Calculated properties

| Crystal | Symmetry | System | Functional | Remark | Result |
|---|---|---|---|---|---|
| LaS(100) on top of Mg$_{2}$Sn(111) | - | - | r2SCAN+rVV10 with HSE06 band edges | this method failed a lab check: a barrier's change between two metals on one substrate | barrier height Φ$_{Bn}$ -0.09 eV; barrier height Φ$_{Bp}$ 0.13 eV |
| tetragonal Cd$_{4}$SnSe$_{5}$ | I4/mmm | - | MACE-MPA-0 (machine-learned potential) | - | cell volume per atom 24.4 Å^3/atom |
| cubic ScNi$_{4}$Sn | F$\bar{4}$3m | - | r2SCAN meta-GGA | - | plasma frequency 3.0 eV; rms electron speed at E$_{F}$ 0.27 ×10⁶ m/s; sum of the spin-up and spin-down DOS at the Fermi energy 0.60 per eV per atom; λ 0.38; electron–phonon transport coupling constant λ$_{tr}$ 0.38; phonon energy ħω where cumulative λ$_{tr}$(ω) reaches λ$_{tr}$/2 12 meV |
| rhombohedral In$_{3}$Ga$_{2}$As$_{4}$Sb | R3m | +2% (0001) biaxial strain | HSE06 hybrid DFT | - | energy relative to the unstrained structure 7.897 meV/atom; mean in-plane stress (negative in compression) 2.226 GPa |
| AgCuHgSnS4 | I-4 | - | r2SCAN meta-GGA | - | reflectance (λ = 450 nm) 24 %; reflectance (λ = 550 nm) 24 %; reflectance (λ = 633 nm) 26 %; reflectance (λ = 650 nm) 27 % |
| monoclinic Zr(PO$_{4}$)F | C2/c | electrons | r2SCAN+SOC | - | thermopower at 300 K for a doping level of 1e+18 cm⁻³ -662 μV K⁻¹; thermopower at 300 K for a doping level of 1e+19 cm⁻³ -464 μV K⁻¹; thermopower at 300 K for a doping level of 1e+20 cm⁻³ -270 μV K⁻¹; thermopower at 300 K for a doping level of 1e+21 cm⁻³ -101 μV K⁻¹ |
| trigonal Ba$_{3}$Sn$_{4}$Ge$_{2}$ | P3m1 | (01$\bar{1}$3)-oriented surface | r2SCAN meta-GGA | - | E$_{surf}$ 0.50 J m-2 |
| Mo₂GaAgO₈ | P-3m1 | - | r2SCAN meta-GGA | has imaginary modes; without LO-TO splitting | highest optical phonon frequency at Γ 990 cm^-1 |
| hexagonal Ga2S3 | P61 | Zn on Ga's site, site 6a at 0.01 0.33 0 | r2SCAN with HSE06 band edges | further charges may be stable | (−/0) acceptor level above the valence band 0.80 eV; (−/0) acceptor level below the conduction band 2.13 eV |
| C12H36AgBiI12N4 | P-1 | - | HSE06 hybrid DFT | - | calculated band gap 2.92 eV |
| orthorhombic RuCoAl | Cmcm | (001)-oriented surface, 4.2 Å slab | DFT (PBEsol) | - | D(E) averaged from about 0.2 eV below to about 0.2 eV above E$_{F}$ 1.347 states/eV per atom; spin polarisation of the electronic states near the Fermi level -24.75 %; largest on-site spin moment 1.592 μ_B |
| tetragonal BaCe$_{2}$MnS$_{5}$ | I4/mcm | - | r2SCAN meta-GGA | - | N$_{V}$ (300 K) 6.7e+20 cm^-3; valence-band separation E$_{v1}$ − E$_{v2}$ within the VBM spin channel 0.00 eV; ΔE to VB top of opposite spin 0.87 eV |
| orthorhombic Mg$_{3}$Zn$_{2}$Ga$_{3}$ | Cmcm | - | r2SCAN meta-GGA | - | principal component of the electric field gradient at the zinc site 3.18 ×10²¹ V/m²; EFG asymmetry parameter η at the Zn site 0.22; Zn NQCC (absolute value) 9.38 MHz; highest NQR transition frequency for Zn 2.79 MHz |
| orthorhombic nickel(II) selenate (NiSeO$_{4}$) | Pmn2$_{1}$ | - | r2SCAN+U shifted to the HSE06 gap | - | refractive index at 589 nm for light polarized along a 1.85; n$_{b}$(589 nm) 1.94; index of refraction along c at a wavelength of 589 nm 1.95 |
| bixbyite In2O3 | Ia-3 | C on O's site next to Si on In's site | HSE06 hybrid DFT | C_O–Si_In(+4) has rearranged away from the named sites; C_O–Si_In(+3) has rearranged away from the named sites | (3+/4+) transition level above the valence band 1.99 eV; (3+/4+) transition level below the conduction band 0.61 eV |
| monoclinic FrMnSe$_{2}$ | C2/c | - | r2SCAN+rVV10 | - | m*$_{DOS}$ (electrons) 3.3 mₑ; conduction-band effective DOS at 300 K 1.5e+20 cm^-3; ΔE to next CB (same spin) 0.00 eV; hole effective mass m$_{h}$* 1.9 mₑ; m$_{dh}$* 3.3 mₑ; N$_{V}$ (300 K) 1.5e+20 cm^-3 |
| monoclinic indium orthoniobate (InNbO$_{4}$) | C2/m | substitutional nitrogen on the oxygen site, 4i site at (0.25, 0, 0.65) | r2SCAN with HSE06 band edges | - | unpaired electron count at charge +3 0.00; unpaired electron count at charge +2 1; unpaired electron count at charge +1 0.00; unpaired electron count at charge -1 0.00 |
| trigonal TlCdPaBr$_{6}$ | P$\bar{3}$1c | - | r2SCAN+rVV10 | - | μ_0M_s 0.073 T |
| orthorhombic Fe$_{12}$SiB$_{5}$ | Immm | - | r2SCAN meta-GGA | - | DOS(E$_{F}$) 0.60 per eV per atom |
| monoclinic Fe$_{4}$RhIr | C2/m | - | r2SCAN meta-GGA | - | G 98.1 GPa; E-modulus 255 GPa; Poisson's ratio ν 0.30; ρ 11.1 g/cm3; bulk modulus B 211 GPa; A$_{U}$ 0.56 |
| Al(111)/CaPdF$_{6}$(01$\bar{1}$2) junction | - | - | r2SCAN+rVV10 | - | shortest distance across the interface 1.67 Å; interface dipole potential step ΔV -2.87 eV |
| hexagonal SrFe$_{2}$O$_{6}$ | P6$_{3}$/mcm | - | HSE06 hybrid DFT | not the ground state | calculated band gap 2.29 eV |
| L12 Pt$_{3}$Sn | - | (111)-oriented surface, Pt$_{3}$Sn termination above Pt$_{3}$Sn | r2SCAN meta-GGA | - | surface relaxation Δz of the outer Pt atoms (relative to the slab center, outward positive) -0.06 Å; surface relaxation Δz of the outer Sn atoms (relative to the slab center, outward positive) 0.18 Å |
| monoclinic PbGe$_{2}$Br$_{6}$ | C2/m | - | DFT (PBEsol) | doubtful: it relaxed to a cell whose proportions differ from the given one's by over 8% | hole effective mass (harmonic mean over directions) 2.061 mₑ |
| orthorhombic ZrCoSi | Cmcm | - | r2SCAN meta-GGA | - | maximum spin moment within an atomic sphere 0.53 μ_B |
| WPd6Pt2 | C2/m | - | r2SCAN meta-GGA | - | stiffness coefficient c$_{11}$ 288 GPa; stiffness coefficient c$_{12}$ 183 GPa; stiffness coefficient c$_{13}$ 179 GPa; stiffness coefficient c$_{22}$ 303 GPa; stiffness coefficient c$_{23}$ 198 GPa; stiffness coefficient c$_{33}$ 294 GPa |
| orthorhombic Sr$_{3}$Mg$_{9}$Ag$_{2}$ | Immm | - | r2SCAN meta-GGA | - | principal component of the electric field gradient at the silver site -4.69 ×10²¹ V/m²; EFG asymmetry parameter η at the Ag site 0.82 |
| MgYAu2 | Fm-3m | - | DFT-LDA | - | cell volume per atom 19.4 Å^3/atom |
| MnCaP₄O₁₂ | C2/c | - | r2SCAN+U | - | distance to the convex hull 1 meV/atom; ρ 2.83 g/cm3 |
| O-terminated diamond(111)–Mg interface | - | - | r2SCAN meta-GGA | - | interface energy -5.50 J m-2 |
| GaTaO4 | C2/m | - | DFT (PBEsol) | doubtful | average electron effective mass 1.49 mₑ |
| tetragonal CsBe$_{4}$P$_{3}$ | P4/mmm | - | r2SCAN meta-GGA | - | hole effective mass (harmonic mean over directions) 0.332 mₑ |